Simulation summary

Within r2SCAN with spin–orbit coupling, mobile electrons in monoclinic CuNb13O33 [C2/m, No. 12] (remark: The undoped crystal's own electrons and holes change the coefficient by 10 μV/K or more up to 10¹⁸ per cm³ at 900 K, and the second set's often at heavier doping and lower temperature too. Those values hang on the gap, and on giving electrons and holes the same relaxation time. r2SCAN usually makes a gap too narrow. HSE06 gives these bands a gap of 1.95 eV) is found to have a highest power factor over relaxation time (300 K) of 5.0 ×10¹⁰ W/(m K² s), a highest power factor over relaxation time (600 K) of 7.5 ×10¹⁰ W/(m K² s) and a highest power factor over relaxation time (900 K) of 9.9 ×10¹⁰ W/(m K² s).
Within LDA, the v_C^× defect in hexagonal Sc3C2Sb [P63/mmc, No. 194] (36-atom cell) is found to have a density of states within about 0.4 eV of the Fermi level of 0.411 states/eV per atom.
Within r²SCAN, cubic NiPd2Cu [Fm-3m, No. 225] is found to have a formation energy of -0.02 eV per atom.
cubic Co2AlSi [Fm-3m, No. 225] was studied in vdW-DF2, where its bulk modulus equals 173 GPa.